r²SCAN run on Co0.5Ta0.5 metallic glass (remark: a learned potential made the glass) finished: harmonic heat capacity at 500 K = 0.204 J g⁻¹ K⁻¹, harmonic heat capacity at 600 K = 0.205 J g⁻¹ K⁻¹
r2SCAN+U and HSE06 run on VO2 (vanadium(IV) oxide) in C2/m finished: highest polar LO phonon frequency = 923 cm⁻¹
r2SCAN with spin–orbit coupling run on Fe7Co in C2/m finished: magnetocrystalline anisotropy coefficient = 0.24 MJ/m³, magnetic hardness parameter κ = 0.21, theoretical (BH)_max = 433 kJ/m³, net spin magnetization = 2.55 T
r²SCAN run on Sn2Cu9Y in P4/mbm finished: distance between nearest copper atoms = 2.39 Å, shortest Cu–Sn distance = 2.65 Å, shortest Y–Cu distance = 3.06 Å
r²SCAN run on In4MnMgS8 in R3m, at 600 K finished: percentage ratio of third-order to harmonic forces under classical thermal sampling = 27, four-phonon percentage of the total scattering rate of heat-carrying phonons = 14, Wigner coherence term as a percentage of total κ_L = 12
r²SCAN run on RhNb4Ti4 in I4/mmm (remark: elastically unstable) finished: elastic constant C11 = 231 GPa, elastic constant C12 = 97.6 GPa, elastic constant C13 = 123 GPa, elastic constant C33 = 216 GPa, elastic constant C44 = 15.8 GPa, elastic constant C66 = -12.4 GPa
r2SCAN with HSE06 band edges run on WSc6O12 in R-3, N on the O site (NO), site 18f at 0.02 0.18 0.88, in the growth that favours it most (remark: further charges may be stable) finished: E_form (E_F at midgap) = 1.96 eV
r2SCAN+rVV10 run on AuAsSe in Cm, at 600 K finished: median mean free path (MFP) of heat-conducting phonons = 23 nm, median velocity of the phonons responsible for heat conduction = 1.7 km s⁻¹, median τ of heat-carrying phonons = 11 ps